In3Ga2P4As in Imm2, -1% equibiaxial strain in (001); DFT-HSE06; longest center-to-vertex distance in the In coordination polyhedron 2.597 Å; out-of-plane strain normal to (001) 0.962 %
orthorhombic indium vanadate, +2% equibiaxial strain in (001); DFT-HSE06; longest center-to-vertex distance in the In coordination polyhedron 2.191 Å; out-of-plane strain normal to (001) -1.523 %